Computed values

La2Pt4InSn (space group P-3m1); DFT (r2SCAN); nearest neighbours (Pt–Sn) 2.77 Å; nearest neighbours (Pt–In) 2.78 Å; nearest neighbours (La–Pt) 3.11 Å
RbPbAs (space group P63mc); r2SCAN+rVV10; nearest neighbours (Pb–As) 2.82 Å; nearest neighbours (Rb–As) 3.36 Å
HfZr2Ni4Ge4 (space group Immm); DFT (r2SCAN); nearest neighbours (Ni–Ge) 2.38 Å; nearest neighbours (Hf–Ge) 2.75 Å; nearest neighbours (Zr–Ni) 2.83 Å
Pd2Au3 (space group Cmcm); DFT (r2SCAN); nearest neighbours (Pd–Au) 2.80 Å
Ca2MgAu3Zn4 (space group P-4m2); DFT (r2SCAN); nearest neighbours (Au–Zn) 2.54 Å; nearest neighbours (Mg–Zn) 2.69 Å; nearest neighbours (Ca–Au) 3.14 Å
Mg(VO)2(PO4)2·4H2O (space group I4/m); r2SCAN+U; nearest neighbours (H–O) 0.98 Å; nearest neighbours (P–O) 1.54 Å; nearest neighbours (V–O) 1.60 Å; nearest neighbours (Mg–O) 2.07 Å
Nb10Ge7 (space group P-31m); DFT (r2SCAN); nearest neighbours (Nb–Ge) 2.52 Å; nearest neighbours (Nb–Nb) 2.70 Å
CaRh6Si3As (space group P-6m2); DFT (r2SCAN); nearest neighbours (Rh–Si) 2.41 Å; nearest neighbours (Rh–As) 2.45 Å; nearest neighbours (Ca–Rh) 3.04 Å
Ba2CaSnSe4 (space group P2/m); r2SCAN+rVV10; nearest neighbours (Ca–Se) 3.03 Å; nearest neighbours (Sn–Se) 3.07 Å; nearest neighbours (Ba–Se) 3.23 Å
Tm2SiI2 (space group R-3m); r2SCAN+rVV10; nearest neighbours (Tm–Si) 2.83 Å; nearest neighbours (Tm–I) 3.10 Å
Zr2RuPd (space group P4/mmm); DFT (r2SCAN); nearest neighbours (Zr–Ru) 2.82 Å; nearest neighbours (Zr–Pd) 2.90 Å
Ti2NbSb (space group P4/mmm); DFT (r2SCAN); nearest neighbours (Ti–Nb) 2.86 Å; nearest neighbours (Ti–Sb) 2.90 Å
Ni12P5 (space group I4/m); DFT (r2SCAN); nearest neighbours (Ni–P) 2.20 Å
Sr2Pd3PtZn4 (space group P-4m2); DFT (r2SCAN); nearest neighbours (Pd–Zn) 2.54 Å; nearest neighbours (Pt–Zn) 2.55 Å; nearest neighbours (Sr–Zn) 3.30 Å
Sc3Ru3GaGe2 (space group P-62m); DFT (r2SCAN); nearest neighbours (Ru–Ga) 2.50 Å; nearest neighbours (Ru–Ge) 2.63 Å; nearest neighbours (Sc–Ge) 2.75 Å
TiFeRhIn (space group F-43m); DFT (r2SCAN); nearest neighbours (Fe–In) 2.70 Å; nearest neighbours (Rh–In) 2.70 Å; nearest neighbours (Ti–Fe) 2.70 Å
Ba2SmCu3O6 (space group P4/mmm); DFT (r2SCAN); nearest neighbours (Cu–O) 1.80 Å; nearest neighbours (Sm–O) 2.44 Å; nearest neighbours (Ba–O) 2.78 Å
Ra2LuAg5S6 (space group C2/m); DFT (r2SCAN); nearest neighbours (Ag–S) 2.39 Å; nearest neighbours (Lu–S) 2.73 Å; nearest neighbours (Ra–S) 3.24 Å
Na3V(BO3)(PO4) (space group P21/m); r2SCAN+U; nearest neighbours (B–O) 1.33 Å; nearest neighbours (P–O) 1.53 Å; nearest neighbours (V–O) 1.93 Å; nearest neighbours (Na–O) 2.23 Å
RbAgSnTe3 (space group P21/m); r2SCAN+rVV10; nearest neighbours (Ag–Ag) 2.81 Å; nearest neighbours (Ag–Te) 2.83 Å; nearest neighbours (Sn–Te) 2.89 Å; nearest neighbours (Rb–Te) 3.66 Å
Y2CuPdO6 (space group P21/c); DFT (r2SCAN); nearest neighbours (Cu–O) 1.92 Å; nearest neighbours (Pd–O) 2.01 Å; nearest neighbours (Y–O) 2.26 Å
CaH3SBr3 (space group Cm); r2SCAN+rVV10; nearest neighbours (H–S) 1.37 Å; nearest neighbours (H–Br) 2.15 Å; nearest neighbours (Ca–Br) 2.84 Å
CuMg(SeO4)2 (space group P21/c); r2SCAN+U; nearest neighbours (Se–O) 1.62 Å; nearest neighbours (Cu–O) 1.91 Å; nearest neighbours (Mg–O) 2.02 Å
RbAlBr4 (space group Pnma); r2SCAN+rVV10; nearest neighbours (Al–Br) 2.30 Å; nearest neighbours (Rb–Br) 3.48 Å